{"compound": "amorphous In46Sn28Zn18Ga8 oxide", "method": "r2SCAN+rVV10", "remark": "a learned potential made the glass", "mass density (ρ) [g/cm³]": 6.578, "modulus of elasticity [GPa]": 115.703, "cation coordination number (mean)": 5.428, "mean bond length [Å]": 2.091, "energy of formation ΔE_f [eV per atom]": -1.771}
{"compound": "amorphous (La2O3)0.464(Al2O3)0.321(SiO2)0.214", "method": "a learned potential", "mass density (ρ) [g/cm³]": 4.826, "number density (ρ_N) [atoms/nm³]": 67.458, "mean coordination number (CN) of cations": 5.612}
{"compound": "amorphous (ZnO)0.57(SnO2)0.43", "method": "r2SCAN+rVV10", "remark": "a learned potential made the glass", "mass density (ρ) [g/cm³]": 6.214, "modulus of elasticity [GPa]": 115.393, "cation coordination number (mean)": 5.012, "mean bond length [Å]": 2.034, "energy of formation ΔE_f [eV per atom]": -1.681}
{"compound": "Bi24CuSb7Te48", "space_group": "Cm", "method": "r2SCAN+rVV10", "calculated density [g/cm³]": 7.04, "formation energy with respect to competing phases [meV/atom]": 57, "E_coh [eV per atom]": 2.74, "DOS at the Fermi level [per eV per atom]": 0.17}